{"compound": "GdCoIn5", "space_group": "#123", "method": "r2SCAN", "normalized volume derivative of the magnetic moment, (V/M)(dM/dV)": 0.98, "B [GPa]": 72.4}
{"compound": "NiRh6Ir2", "space_group": "#2", "method": "r2SCAN", "normalized volume derivative of the magnetic moment, (V/M)(dM/dV)": 5.50, "B [GPa]": 284}
{"compound": "V5Rh6Ga", "space_group": "#71", "method": "r2SCAN", "normalized volume derivative of the magnetic moment, (V/M)(dM/dV)": 3.98, "B [GPa]": 226}
{"compound": "CaFeSbO5", "space_group": "#15", "method": "r²SCAN+U", "normalized volume derivative of the magnetic moment, (V/M)(dM/dV)": 0.01, "B [GPa]": 89.3}
{"compound": "MnPd5In4", "space_group": "#123", "method": "r2SCAN", "normalized volume derivative of the magnetic moment, (V/M)(dM/dV)": 0.29, "B [GPa]": 134}
{"compound": "Sc2FeGa8", "space_group": "#123", "method": "r2SCAN", "normalized volume derivative of the magnetic moment, (V/M)(dM/dV)": 1.78, "B [GPa]": 89.1}
{"compound": "Mn3GeN", "space_group": "#63", "method": "r2SCAN", "normalized volume derivative of the magnetic moment, (V/M)(dM/dV)": 0.82, "B [GPa]": 83.7}
{"compound": "Co5Ga", "space_group": "#12", "method": "r2SCAN", "normalized volume derivative of the magnetic moment, (V/M)(dM/dV)": 0.60, "B [GPa]": 185}
{"compound": "CuZnF6", "space_group": "#163", "method": "r2SCAN", "normalized volume derivative of the magnetic moment, (V/M)(dM/dV)": -0.46, "B [GPa]": 52.9}
{"compound": "Cr3VTe8", "space_group": "#2", "method": "r²SCAN+rVV10", "normalized volume derivative of the magnetic moment, (V/M)(dM/dV)": 0.45, "B [GPa]": 32.4}
{"compound": "Mo3Fe8Ir", "space_group": "#156", "method": "r2SCAN", "normalized volume derivative of the magnetic moment, (V/M)(dM/dV)": 1.16, "B [GPa]": 195}
{"compound": "HfCo4Au", "space_group": "#216", "method": "r2SCAN", "normalized volume derivative of the magnetic moment, (V/M)(dM/dV)": 0.89, "B [GPa]": 188}